Computed values

Zr$_4$SiC$_3$ (space group P6$_3$/mmc, #194) | DFT (PBEsol) | phonon-limited resistivity at 300 K along the best direction 23.78 μΩ cm | ratio of the highest to the lowest resistivity by direction 1.14 | phonon-limited resistivity at 77 K by Ziman's formula 2.98 μΩ cm | rise of the phonon-limited resistivity with temperature at 300 K 0.418 % per K | Drude lifetime of the electrons at 300 K 11.9 fs | plasma energy in PBEsol 4.07 eV
4H-germanium, (10$\bar{1}$1) facet, top layer Ge, then Ge and Ge | DFT (r2SCAN) | surface energy 1.17 J/m2 [lab value: Ge (Fd-3m): surface energy = 1.06 J/m² ({111} implied)]
LaIr (space group Pnma, #62), 193Ir Mössbauer spectroscopy | DFT (r2SCAN) | isomer shift against Ir metal (Ir) 2.17 mm/s
Ni2MoS5 (space group C2/m) | r²SCAN+rVV10 | volume 16.2 Å³/atom
YTlSTe (space group R3m) | N12-SX | volume 31.2 Å³/atom
MnPt$_6$In (space group Fm$\bar{3}$m, #225) | DFT (r2SCAN) | states at Fermi level with spin-orbit coupling 0.90 per eV per atom
GaAs/Al0.25Ga0.75As0.25P0.75 on GaAs(001) | HSE06+SOC | electron barrier from the first layer into the second 0.0795 eV | hole barrier from the first layer into the second 0.352 eV | calculated first layer's gap 1.30 eV | calculated second layer's gap 1.74 eV
MnB4O7 (space group Cmcm) | r²SCAN+U | formation energy -2.57 eV/atom
rhombohedral RbNdO2 (10-14)/orthorhombic Ag2BaSnSe4 (001) heterojunction | r²SCAN+rVV10 with HSE06 band edges (remark: 4f levels left out) | valence offset (film less substrate) -0.299 eV | conduction offset (film less substrate) 3.62 eV
C$_{13}$H$_{13}$OP (space group Pc, #7) | r²SCAN+rVV10 | elastic constant (C11) 32.5 GPa | elastic constant (C12) 8.9 GPa | elastic constant (C13) 6.8 GPa | elastic constant (C22) 20.5 GPa | elastic constant (C23) 10.0 GPa | elastic constant (C33) 14.8 GPa
Zn$_2$OS (space group I$\bar{4}$2d, #122) | hybrid DFT (HSE06) | electronic permittivity 4.75 | refractive index 2.18 | birefringence 0.009 | reflectance below the gap 0.138 | electronic polarisability 8.07 Å³ per formula unit
Sr2IrNbO6 (space group C2/m) | r²SCAN+SOC (remark: The undoped crystal's own electrons and holes change the coefficient by 10 μV/K or more up to 10¹⁸ per cm³ at 900 K, and the second set's often at heavier doping and lower temperature too. Those values hang on the gap, and on giving electrons and holes the same relaxation time. r2SCAN usually makes a gap too narrow. HSE06 gives these bands a gap of 2.55 eV) | undoped Seebeck coefficient with scattering by density of states (900 K) -799 μV/K
Re$_7$CN$_2$ (space group P$\bar{3}$m1, #164) | DFT (r2SCAN) | shear modulus 236 GPa | Young's modulus 596 GPa
PrAuSb$_2$ (space group P4/nmm, #129) | r²SCAN+rVV10 | mean Bader charge (Pr) 1.53 e | mean Bader charge (Au) -0.57 e | mean Bader charge (Sb) -0.48 e
Y$_4$NiAu$_3$ (space group Pmm2, #25) | DFT (r2SCAN) | colour CIELAB (L*) 81 | colour CIELAB (a*) -4 | colour CIELAB (b*) 8 | colour CIELAB (C*) 9
ScMn$_2$Pd$_5$ (space group I4/mmm, #139) | DFT (r2SCAN) | field gradient Vzz (Sc) -0.43 ×10²¹ V/m² | field gradient's asymmetry (Sc) 0.00 | quadrupole coupling size (Sc) 2.28 MHz | highest NQR line (Sc) 0.489 MHz | field gradient Vzz (Mn) -1.87 ×10²¹ V/m² | field gradient's asymmetry (Mn) 0.00
sodium bifluoride (NaHF$_2$) (space group R$\bar{3}$m, #166) | DFT (r2SCAN) | elastic constant (C11) 48.4 GPa | elastic constant (C12) 20.9 GPa | elastic constant (C13) 31.8 GPa | elastic constant (C33) 109 GPa | elastic constant (C44) 4.5 GPa | elastic constant (C14) -1.3 GPa
ordered Ga$_{0.5}$Al$_{0.5}$As (space group Pmc2$_1$, #26) | DFT-LDA | formation energy -0.40 eV/atom
Mn$_5$FeCo$_4$ (space group P4/mmm, #123) | r²SCAN+SOC | orbital moments (spins along c, Fe) 0.056 μB
Ca$_2$MgAg$_4$Al$_3$ (space group P$\bar{4}$m2, #115) | DFT (PBEsol) | density of states within about 0.2 eV of the Fermi level 0.461 states/eV per atom
Ca$_2$Pd$_3$PtSn$_4$ (space group P$\bar{4}$m2, #115) | DFT (r2SCAN) | absorption of a small sphere in water (400 to 700 nm) 35 μm²/μm³ | absorption of a small sphere in water (700 to 1350 nm) 4.0 μm²/μm³
Ba$_4$In$_2$Te$_2$Se$_5$ (space group P4/mbm, #127), K substituting for Ba, 4e (0, 0, 0.29) | r²SCAN+rVV10 with HSE06 band edges (remark: further charges may be stable) | zero phonon line (electron capture at charge 0) 2.18 eV | relaxation energy (electron capture at charge 0) 0.46 eV | mean phonon energy (electron capture at charge 0) 14 meV | lower bound on the Huang Rhys factor (electron capture at charge 0) 32.2 | classical barrier to nonradiative capture (electron capture at charge 0) 1.59 eV | emission peak if radiative (electron capture at charge 0) 1.72 eV
Mg$_5$HgSTe$_5$ (space group Pmm2, #25) | MACE-MPA-0 (machine-learned potential) | lowest optical phonon at the zone centre (negative if imaginary) 23.87 cm⁻¹
Rh$_4$SnV$_3$O$_{16}$ (space group Pmm2, #25), double counting: fixed, bands: pbesol, kelvin: 600 | PBEsol+DMFT at 600 K with a fixed double counting | magnetic ions' share of the states at the poorer edge of the gap by DMFT, taken as 0 if there is no gap or a wide band sets it 0.00 %